Calculated properties

* MgO2 (space group Pa-3), C on O's site: r²SCAN with HSE06 band edges ε(2+/1+) − E_v 0.66 eV, E_c − ε(2+/1+) 5.70 eV, ε(1-/2-) − E_v 2.35 eV, E_c − ε(1-/2-) 4.00 eV
* rhombohedral Bi1 O6 Y3 (space group R-3, rhombohedral), In-on-Y substitution (In_Y), 1-in-12 replacement: DFT-LDA (remark: doubtful: it includes the strain energy of another functional's geometry) substitution energy 5.62 eV
* α-quartz GeO2 (space group P3121, trigonal), N–N defect pair (N_O–N_O): r²SCAN ε(1+/0) − E_v 2.31 eV, ε(0/2-) − E_v 3.34 eV
* CsSc8Te10 (space group Pmm2), no spin: r²SCAN formation energy from the elements -1.42 eV atom⁻¹
* CsGaSe2-mC64: r²SCAN+rVV10 energy spacing of the two uppermost valence bands 0.00 eV
* trigonal C2 Ge2 Hf1 Zr3 (space group P3m1, trigonal): r²SCAN unscreened plasma frequency 4.43 eV, √⟨v_F²⟩ 5.73 ×10⁵ m/s, ρλ 15.9 ×10⁻¹⁶ Ω m², smallest principal plasma frequency 3.17 eV, maximum plasma energy ħω_p 4.93 eV, ρλ product along the best axis 13.4 ×10⁻¹⁶ Ω m²
* orthorhombic Sr5 Tl3 (space group Fmmm, orthorhombic), Sn-on-Tl substitution (Sn_Tl) (10-fold site), 1-in-12 replacement: r²SCAN N(E) within ~0.4 eV of E_F 0.971 states/eV per atom
* tetragonal Cd1 Ge1 In2 P4 (space group I-42m, tetragonal): MACE-MPA-0 (machine-learned potential) arithmetic mean of the Voigt and Reuss shear moduli 25.60 GPa, E_VRH 68.07 GPa, C11 89.23 GPa, C12 57.16 GPa, C13 54.82 GPa, C33 87.38 GPa
* monoclinic Bi1 Cu1 O3 (space group P21/c, monoclinic): r²SCAN+D3(BJ)-ATM mean atomic volume 13.3 Å3/atom
* monoclinic Cu2 S2 Se2 Si1 Zn1 (space group C2, monoclinic): r²SCAN mean atoms-in-molecules (AIM) charge on Cu 0.48 e, mean atoms-in-molecules (AIM) charge on Zn 0.90 e, mean atoms-in-molecules (AIM) charge on Si 2.37 e, mean atoms-in-molecules (AIM) charge on Se -0.96 e, mean atoms-in-molecules (AIM) charge on S -1.15 e
* triclinic Co1 In1 Y3 (space group P-1, triclinic): r²SCAN net magnetic moment μ 0.00 μB per atom
* monoclinic Ba2 La1 Pa1 S6 (space group P21/c, monoclinic): r²SCAN+rVV10 mean atomic volume 29.0 Å3/atom